First-principles data

When C₇H₈BrNO₂S [P2₁/c] is calculated with r²SCAN+rVV10, the electron effective mass along b is 1.7 m_0.